First-principles data

crystal, space group, method, result
cubic germanium(II) telluride, Fm3̄m, DFT-LDA, cell volume V 199.7 Å³; number of formula units Z 4
Al5Bi2As2Sb, R3m, PET-OMAD-S (machine-learned potential), "conventional cell volume (hexagonal axes, 30 atoms) 826.0 Å³"
Pd₆Ag₂B, Fm3̄m, DFT (PBEsol), volume of the unit cell (Z = 4) 516.1 Å³
TiNb₃B₄, Cm, PET-OMat-S (machine-learned potential), volume of the unit cell (Z = 2) 181.5 Å³
InGaN2, P3m1, SCAN, unit-cell volume 54.06 Å³; number of atoms in the cell 4
Li₂Gd₂Si₃, Cmcm, PBE+U, unit cell volume 527.8 Å³; number of atoms in the cell 28
Al₄Sb₃Se, Pmm2, HSE06 hybrid DFT, cell volume (8 atoms) 178.9 Å³
GaCu, P3m1, PET-OMAD-S (machine-learned potential), unit cell volume 55.45 Å³; number of formula units Z 2
BaIrRhP₂, I4̄m2, DFT (PBEsol), conventional cell volume (Z = 2) 192.7 Å³
Hg₂ZnTe₃, P3m1, DFT-LDA, cell volume (Z = 1) 185.7 Å³
Rb2ZrI6, Fm-3m, r2SCAN+rVV10, conventional cell volume 1525 Å³; number of atoms in the cell 36
BaSeO₃ (barium selenite), Pnma, r2SCAN meta-GGA, cell volume (20 atoms) 350.0 Å³; volume per atom 17.50 Å³